HSEsol run on Cs1 Ge1 Se4 Sm1 (space group P212121) (remark: 4f levels left out) finished: computed minimum direct band gap = 2.58 eV; vs experimental value: band gap = 2.2 eV (orthorhombic)